Calculations on Al3Sc3P2O6 (C2/m) with r²SCAN yield a mean distance from P to its 4 nearest neighbours of 2.518 Å.